## ZnHg (P4/mmm)
PET-MAD-S 1.6 (machine-learned potential) results
volume of the conventional unit cell: 38.36 Å³
number of formula units Z: 1

## scheelite-type WPbO₄
PET-OMat-S (machine-learned potential) results
cell volume V: 378.2 Å³
number of atoms in the cell: 24

## Be2PbZnTe4 (P3m1)
r²SCAN+D3(BJ) results
unit cell volume: 226.9 Å³
number of atoms in the cell: 8

## MgLi₂GeTe₄ (I-4)
r²SCAN results
cell volume: 504.0 Å³
number of formula units Z: 2

## AgSrP₃O₉ (P-1)
r²SCAN results
conventional cell volume (28 atoms): 376.9 Å³
volume per atom: 13.46 Å³

## Pd₅Mg₄Sb₄ (R3m)
r²SCAN+rVV10 results
unit cell volume (hexagonal axes): 758.5 Å³
number of atoms in the cell: 39

## Hg5S2SeTe2 (C2/m)
PBEsol results
unit cell volume: 472.2 Å³
number of formula units Z: 2

## FeMgY₂O₆ (P2₁/c)
r²SCAN+U results
volume of the unit cell: 222.4 Å³
number of atoms in the cell: 20
volume per atom: 11.12 Å³

## La₆AsPSe₄ (C2/m)
HSE06 results
unit-cell volume: 677.4 Å³
number of atoms in the cell: 24

## LaRu2Ga3 (Cmcm)
r²SCAN results
conventional cell volume: 439.4 Å³
number of atoms in the cell: 24

## IrRbCs₂O₆ (Fm-3m)
r²SCAN results
unit cell volume (Z = 4): 772.0 Å³

## ZrMg (R-3m)
PBEsol results
volume of the conventional unit cell (hexagonal axes, 6 atoms): 130.3 Å³